First-principles data

[r2SCAN+rVV10] SrMg2Sb2 [P-3m1]: magnetic moment = 0.00 μB/formula unit
[DFT-HSE06] tetragonal Pu2Rh2In [P4/mbm]: magnetic moment = 10.16 μB/formula unit
[DFT-r2SCAN] trigonal Na2Pb2Ge2O7 [P-3]: magnetic moment = 0.00 μB/formula unit
[DFT-PBEsol] orthorhombic Pt2TlSi [Pmmn]: magnetic moment = 0.00 μB/formula unit
[vdW-DF3-opt2] L21 Ru2VGe (remark: in its own antiferromagnetic order): magnetic moment = 0.00 μB/formula unit
[r2SCAN+rVV10] tetragonal RbNaS [P4/nmm]: magnetic moment = 0.00 μB/formula unit
[DFT-PBEsol] tetragonal Ru2Co3PtAl6 [P4/mmm]: magnetic moment = 0.41 μB/formula unit
[DFT (LDA)] triclinic Pt13B2 [P-1]: magnetic moment = 0.00 μB/formula unit